Simulation summary

| compound | space group | theory | result |
|---|---|---|---|
| MoLa2N2O2 | #187 | MACE-MPA-0 (machine-learned potential) | conventional cell volume 113.9 Å³; number of atoms in the cell 7 |
| SnPbSTe | #160 | DFT (PBE) | conventional cell volume (hexagonal axes, 12 atoms) 360.3 Å³ |
| BeCdGe2As4 | I-42m | DFT (PBEsol) | conventional cell volume 353.7 Å³; number of formula units Z 2; volume per atom 22.11 Å³ |
| Pt2CdCu | P4mm | rev-vdW-DF2 | conventional cell volume 62.35 Å³; number of formula units Z 1; volume per atom 15.59 Å³ |
| Zn4Hg2MgO7 | #160 | DFT (PBEsol) | conventional cell volume (hexagonal axes, Z = 3) 549.4 Å³ |
| MnFeCo3Si | P3m1 | DFT (r2SCAN) | conventional cell volume 66.72 Å³; number of atoms in the cell 6 |
| Y5Sb4Te | #71 | r²SCAN+rVV10 | conventional cell volume 589.0 Å³; number of formula units Z 2; volume per atom 29.45 Å³ |
| Ga2ScAu2AgO6 | #12 | DFT (r2SCAN) | conventional cell volume (24 atoms) 301.9 Å³ |
| Mo2WGeSi5 | Cm | DFT (PBEsol) | conventional cell volume (Z = 2) 244.7 Å³ |
| Ge3Al5 | #65 | DFT (LDA) | conventional cell volume 265.8 Å³; number of formula units Z 2 |
| AgAl4 | R-3m | DFT (r2SCAN) | conventional cell volume (hexagonal axes) 242.8 Å³; number of atoms in the cell 15 |
| Ni2Ca2O5 | #55 | DFT (r2SCAN) | conventional cell volume 197.6 Å³; number of atoms in the cell 18 |
| chalcopyrite AlCuS2 | - | DFT (PBEsol) | conventional cell volume 289.2 Å³; number of formula units Z 4; volume per atom 18.07 Å³ |
| ordered PbTe0.75Se0.25 | #47 | DFT (PBEsol) | conventional cell volume (8 atoms) 257.7 Å³ |
| AuMoTaTi | #129 | DFT (r2SCAN) | conventional cell volume (Z = 2) 133.8 Å³; volume per atom 16.73 Å³ |
| BaSb2 | #11 | DFT (PBEsol) | conventional cell volume 202.8 Å³; number of formula units Z 2 |